r²SCAN run on Ca2Hf2TiSn3O14 (space group Cc) finished: net magnetic moment = 0.00 μB per formula unit
HSE run on aluminum arsenite (space group R-3, #148) finished: net magnetic moment = 0.00 μB per formula unit
r²SCAN run on C3MnTa4 (space group P63/mmc, #194) finished: net magnetic moment = 0.00 μB per formula unit
r²SCAN run on KCrSnS4 (space group Pm) finished: net magnetic moment = 0.00 μB per formula unit
r²SCAN run on SrTiO3 (space group Ima2) finished: net magnetic moment = 0.00 μB per formula unit
r²SCAN+U run on F6HgLiMo (space group P-31c, #163) finished: net magnetic moment = 0.00 μB per formula unit
r²SCAN run on Cs3Hf2F11 (space group I4/mmm) finished: net magnetic moment = 0.00 μB per formula unit
r²SCAN run on Sc2MnAlO6 (space group R3) (remark: another spin order may be lower) finished: net magnetic moment = 4.0 μB per formula unit
GGA-PBE run on K2MnO2 (space group Ibam, #72) finished: net magnetic moment = 0.00 μB per formula unit
r²SCAN+U run on YAlO3 (space group Pnma) finished: net magnetic moment = 0.00 μB per formula unit
LDA run on Ni4Si3SnV4 (space group P-43m, #215) (remark: another spin order may be lower) finished: net magnetic moment = 3.43 μB per formula unit
r²SCAN+U run on cupric oxide (space group C2/m, #12) finished: net magnetic moment = 0.00 μB per formula unit
r²SCAN run on BFeNb (space group Cmcm, #63) finished: net magnetic moment = 2.2 μB per formula unit
r²SCAN+rVV10 run on Ga3Br5 (space group Pmmn) finished: net magnetic moment = 0.00 μB per formula unit
r²SCAN+rVV10 run on Al2Ga2MgSe6Te2Zn (space group P1, #1) finished: net magnetic moment = 0.00 μB per formula unit
r²SCAN run on Sr4MnCuO6 (space group C2/m) (remark: another spin order may be lower) finished: net magnetic moment = 4.00 μB per formula unit